formula  space group  system  theory  result
aluminum tantalum oxide (AlTaO4)  C2/m  tantalum vacancy  r²SCAN with HSE06 band edges  double acceptor level (-/2-) above E_v 2.94 eV; double acceptor level (-/2-) below E_c 2.80 eV; transition level (4-/5-) above E_v 3.49 eV; transition level (4-/5-) below E_c 2.25 eV
barium magnesium tantalum oxide (Ba3MgTa2O9)  P-3m1  tantalum-on-magnesium antisite defect  HSE06  triple donor level (3+/2+) above E_v 4.22 eV; triple donor level (3+/2+) below E_c 0.64 eV; double donor level (2+/+) above E_v 4.41 eV; double donor level (2+/+) below E_c 0.44 eV; donor level (+/0) above E_v 4.45 eV; donor level (+/0) below E_c 0.41 eV